{"formula": "fluorite-type LaH2", "sg": "Fm-3m", "xc": "DFT-r2SCAN", "volume of the unit cell (Z = 4) [Å³]": 181.9, "volume per atom [Å³]": 15.16}
{"formula": "O'3-NaNiO2", "sg": "C2/m", "xc": "DFT-PBE", "remark": "not the ground state", "volume of the conventional unit cell [Å³]": 81.93, "number of atoms in the cell": 8}
{"formula": "Sr2ZnAsP", "sg": "Cmc21", "xc": "r²SCAN+rVV10", "volume of the conventional unit cell (20 atoms) [Å³]": 516.6, "volume per atom [Å³]": 25.83}
{"formula": "Ta2MoPd", "sg": "Fm-3m", "xc": "PET-OMat-S (machine-learned potential)", "volume of the unit cell [Å³]": 268.9, "number of atoms in the cell": 16}